DFT-r2SCAN gives TaIn2BiO8 (space group Cmmm) (remark: without LO-TO splitting) a highest Γ-point phonon frequency of 790 cm⁻¹.
SG4 gives TlKI2 (space group R3m) (remark: without LO-TO splitting) a highest Γ-point phonon frequency of 106 cm⁻¹.
HSE06+D3 gives CaN2Cl2 (space group C2/m) (biaxial ε_∥ = +2.4%, (001) plane) (remark: without LO-TO splitting) a highest Γ-point phonon frequency of 2554 cm⁻¹.
DFT-r2SCAN predicts that SnGe (space group Imm2) (+2.25% shear strain between [010] and [100]) (remark: without LO-TO splitting) has a highest Γ-point phonon frequency of 250 cm⁻¹.